Simulation summary

DFT-r2SCAN gives Ta2FeB2 (P4/mbm) a √⟨u²⟩ per Cartesian component for Ta at 0 K of 0.025 Å, a √⟨u²⟩ per Cartesian component for Fe at 0 K of 0.037 Å and a √⟨u²⟩ per Cartesian component for B at 0 K of 0.054 Å. TASK predicts that Br_S in orthorhombic SiS2 (substitution level 1/32) has a M_tot per cell of 1.003 Bohr magnetons and a max. atomic spin moment ms of 0.194 Bohr magnetons. DFT (LDA) gives tetragonal Ag2Bi2O2SSe (P4mm, no. 99) a hole effective mass (harmonic mean over directions) of 0.378 m₀. DFT-r2SCAN predicts that orthorhombic Cu2Au5Si (Cmcm, no. 63) has an atomic volume of 15.7 A^3/atom.